r²SCAN gives GeIr2LaP (P4/nmm, tetragonal) an imaginary dielectric function ε_2 (interband only) at 3 eV of 14 and an imaginary dielectric function ε_2 (interband only) at 5 eV of 8.9. r²SCAN predicts that GaRh5S8 (F-43m, cubic) has an imaginary dielectric function ε_2 (interband only) at 0.5 eV of 9.1, an imaginary dielectric function ε_2 (interband only) at 0.75 eV of 10, an imaginary dielectric function ε_2 (interband only) at 1 eV of 9.6, an imaginary dielectric function ε_2 (interband only) at 1.25 eV of 16, an imaginary dielectric function ε_2 (interband only) at 1.5 eV of 17 and an imaginary dielectric function ε_2 (interband only) at 2 eV of 17. r²SCAN predicts that Ru6SnTi5 (Immm, orthorhombic) has an imaginary dielectric function ε_2 (interband only) at 0.5 eV of 7.7, an imaginary dielectric function ε_2 (interband only) at 0.75 eV of 12, an imaginary dielectric function ε_2 (interband only) at 1 eV of 16, an imaginary dielectric function ε_2 (interband only) at 1.25 eV of 23, an imaginary dielectric function ε_2 (interband only) at 1.5 eV of 36 and an imaginary dielectric function ε_2 (interband only) at 2 eV of 33. r²SCAN gives Zr2TiInO (P4/mmm) an imaginary dielectric function ε_2 (interband only) at 0.5 eV of 57, an imaginary dielectric function ε_2 (interband only) at 0.75 eV of 43, an imaginary dielectric function ε_2 (interband only) at 1 eV of 36, an imaginary dielectric function ε_2 (interband only) at 1.25 eV of 26, an imaginary dielectric function ε_2 (interband only) at 1.5 eV of 24 and an imaginary dielectric function ε_2 (interband only) at 2 eV of 25. r²SCAN predicts that MnMoNbW (F-43m, cubic) has an imaginary dielectric function ε_2 (interband only) at 3 eV of 27 and an imaginary dielectric function ε_2 (interband only) at 5 eV of 18. r²SCAN predicts that rocksalt AsY has an imaginary dielectric function ε_2 (interband only) at 0.5 eV of 0.78, an imaginary dielectric function ε_2 (interband only) at 0.75 eV of 0.20, an imaginary dielectric function ε_2 (interband only) at 1 eV of 5.0, an imaginary dielectric function ε_2 (interband only) at 1.25 eV of 9.9, an imaginary dielectric function ε_2 (interband only) at 1.5 eV of 13 and an imaginary dielectric function ε_2 (interband only) at 2 eV of 10. r2SCAN+rVV10 gives Au2BiY2 (P4/mbm, tetragonal) an imaginary dielectric function ε_2 (interband only) at 3 eV of 13 and an imaginary dielectric function ε_2 (interband only) at 5 eV of 5.8. r²SCAN predicts that AlMo2V (P42/mmc, tetragonal) has an imaginary dielectric function ε_2 (interband only) at 0.5 eV of 90, an imaginary dielectric function ε_2 (interband only) at 0.75 eV of 78, an imaginary dielectric function ε_2 (interband only) at 1 eV of 55, an imaginary dielectric function ε_2 (interband only) at 1.25 eV of 48, an imaginary dielectric function ε_2 (interband only) at 1.5 eV of 39 and an imaginary dielectric function ε_2 (interband only) at 2 eV of 31. r²SCAN predicts that Y5SiS5 (C2/m) has an imaginary dielectric function ε_2 (interband only) at 3 eV of 3.4 and an imaginary dielectric function ε_2 (interband only) at 5 eV of 5.6. r²SCAN gives Pt3In2Sn (Cmcm) an imaginary dielectric function ε_2 (interband only) at 3 eV of 11 and an imaginary dielectric function ε_2 (interband only) at 5 eV of 8.0. r²SCAN gives HoFe2Ge2 (I4/mmm) an imaginary dielectric function ε_2 (interband only) at 3 eV of 10 and an imaginary dielectric function ε_2 (interband only) at 5 eV of 9.6. r²SCAN predicts that Sc2NiPdGa4 (Amm2) has an imaginary dielectric function ε_2 (interband only) at 0.5 eV of 40, an imaginary dielectric function ε_2 (interband only) at 0.75 eV of 25, an imaginary dielectric function ε_2 (interband only) at 1 eV of 25, an imaginary dielectric function ε_2 (interband only) at 1.25 eV of 28, an imaginary dielectric function ε_2 (interband only) at 1.5 eV of 26 and an imaginary dielectric function ε_2 (interband only) at 2 eV of 19. r²SCAN gives NiPt3 (Pmmm, orthorhombic) an imaginary dielectric function ε_2 (interband only) at 3 eV of 12 and an imaginary dielectric function ε_2 (interband only) at 5 eV of 5.0. r²SCAN predicts that AlCuY2 (Amm2, orthorhombic) has an imaginary dielectric function ε_2 (interband only) at 0.5 eV of 53, an imaginary dielectric function ε_2 (interband only) at 0.75 eV of 45, an imaginary dielectric function ε_2 (interband only) at 1 eV of 35, an imaginary dielectric function ε_2 (interband only) at 1.25 eV of 31, an imaginary dielectric function ε_2 (interband only) at 1.5 eV of 19 and an imaginary dielectric function ε_2 (interband only) at 2 eV of 12. r²SCAN gives NiCu6Ga (I4/mmm) an imaginary dielectric function ε_2 (interband only) at 0.5 eV of 49, an imaginary dielectric function ε_2 (interband only) at 0.75 eV of 32, an imaginary dielectric function ε_2 (interband only) at 1 eV of 32, an imaginary dielectric function ε_2 (interband only) at 1.25 eV of 15, an imaginary dielectric function ε_2 (interband only) at 1.5 eV of 14 and an imaginary dielectric function ε_2 (interband only) at 2 eV of 13. r²SCAN predicts that Sc6Sn2Sb (P-62m) has an imaginary dielectric function ε_2 (interband only) at 0.5 eV of 24, an imaginary dielectric function ε_2 (interband only) at 0.75 eV of 24, an imaginary dielectric function ε_2 (interband only) at 1 eV of 18, an imaginary dielectric function ε_2 (interband only) at 1.25 eV of 19, an imaginary dielectric function ε_2 (interband only) at 1.5 eV of 20 and an imaginary dielectric function ε_2 (interband only) at 2 eV of 16. r2SCAN+rVV10 predicts that NiSeTe2Y4 (P2/m, monoclinic) has an imaginary dielectric function ε_2 (interband only) at 0.5 eV of 40, an imaginary dielectric function ε_2 (interband only) at 0.75 eV of 25, an imaginary dielectric function ε_2 (interband only) at 1 eV of 13, an imaginary dielectric function ε_2 (interband only) at 1.25 eV of 8.1, an imaginary dielectric function ε_2 (interband only) at 1.5 eV of 6.0 and an imaginary dielectric function ε_2 (interband only) at 2 eV of 7.1. r²SCAN predicts that La2PdP2 (P63/mmc) has an imaginary dielectric function ε_2 (interband only) at 0.5 eV of 0.56, an imaginary dielectric function ε_2 (interband only) at 0.75 eV of 0.15, an imaginary dielectric function ε_2 (interband only) at 1 eV of 3.3, an imaginary dielectric function ε_2 (interband only) at 1.25 eV of 14, an imaginary dielectric function ε_2 (interband only) at 1.5 eV of 13 and an imaginary dielectric function ε_2 (interband only) at 2 eV of 12. r²SCAN predicts that AlB2-type B2Ta (P6/mmm, hexagonal) has an imaginary dielectric function ε_2 (interband only) at 3 eV of 7.2 and an imaginary dielectric function ε_2 (interband only) at 5 eV of 9.6. r²SCAN predicts that B2CaFeRu (I-4m2, tetragonal) has an imaginary dielectric function ε_2 (interband only) at 3 eV of 13 and an imaginary dielectric function ε_2 (interband only) at 5 eV of 7.0. r²SCAN gives Ga6Tb (P4/nbm, tetragonal) an imaginary dielectric function ε_2 (interband only) at 0.5 eV of 29, an imaginary dielectric function ε_2 (interband only) at 0.75 eV of 38, an imaginary dielectric function ε_2 (interband only) at 1 eV of 43, an imaginary dielectric function ε_2 (interband only) at 1.25 eV of 44, an imaginary dielectric function ε_2 (interband only) at 1.5 eV of 45 and an imaginary dielectric function ε_2 (interband only) at 2 eV of 36. r²SCAN gives HgPd5Se (P4/mmm, tetragonal) an imaginary dielectric function ε_2 (interband only) at 3 eV of 11 and an imaginary dielectric function ε_2 (interband only) at 5 eV of 5.1. r²SCAN predicts that Ag4InGa3 (Imm2) has an imaginary dielectric function ε_2 (interband only) at 3 eV of 8.2 and an imaginary dielectric function ε_2 (interband only) at 5 eV of 2.9. r²SCAN gives Hf3Rh2Zn3 (P-62m) an imaginary dielectric function ε_2 (interband only) at 3 eV of 14 and an imaginary dielectric function ε_2 (interband only) at 5 eV of 9.0.